According to DFT (r2SCAN), PdFe3CuNi2 (P1) has a theoretical bandgap energy of 0.00 eV.